DFT results

We ran DFT-PBEsol on Ba2Mg4BiAs3 (Cm) and found that its mean distance from Bi to its 4 nearest neighbours is 2.886 Å and its mean distance from As to its 4 nearest neighbours is 2.730 Å.